Computed values

| Compound | Symmetry | Method | Remark | Result |
|---|---|---|---|---|
| monoclinic Ca₃WO₆ | C2/m, #12 | PET-MAD-S 1.6+D3(BJ) (machine-learned potential) | - | conventional cell volume (20 atoms) 258.6 Å³ |
| tetragonal TaVIr₂ | I4̄m2, #119 | PET-OMat-S (machine-learned potential) | - | conventional cell volume (Z = 2) 121.1 Å³; volume per atom 15.14 Å³ |
| orthorhombic SrAg₂SiTe₄ | I222, #23 | SOGGA | - | conventional cell volume (16 atoms) 457.6 Å³; volume per atom 28.60 Å³ |
| orthorhombic NaEuPS₄ | Ama2, #40 | r²SCAN | - | conventional cell volume (Z = 4) 652.7 Å³; volume per atom 23.31 Å³ |
| rhombohedral ordered InP₀.₅Sb₀.₅ | R3̄m, #166 | LDA | - | conventional cell volume (hexagonal axes) 280.6 Å³; number of atoms in the cell 12; volume per atom 23.38 Å³ |
| monoclinic WHf₅Cr₂N₈ | Cm, #8 | MACE-MPA-0 (machine-learned potential) | not the ground state; doubtful | conventional cell volume 356.0 Å³; number of formula units Z 2 |
| monoclinic HfIn₂Pt₂ | C2/m, #12 | r²SCAN | - | conventional cell volume (10 atoms) 201.4 Å³ |
| Ta2Cr2C3 | C2/m | PBEsol | - | conventional cell volume (14 atoms) 149.1 Å³ |
| wurtzite AlP | P6₃mc, #186 | GFN1-xTB (tight binding) | - | conventional cell volume (Z = 2) 86.02 Å³ |
| orthorhombic K₂LaMoO₅ | Pnma, #62 | r²SCAN | - | conventional cell volume 562.7 Å³; number of atoms in the cell 36 |
| ZrSeTe | P3m1 | rev-vdW-DF2 | - | conventional cell volume (Z = 3) 246.9 Å³; volume per atom 27.44 Å³ |
| rhombohedral BaLa₂Pt | R3̄m, #166 | PET-OMat-S (machine-learned potential) | - | conventional cell volume (hexagonal axes, 12 atoms) 503.6 Å³ |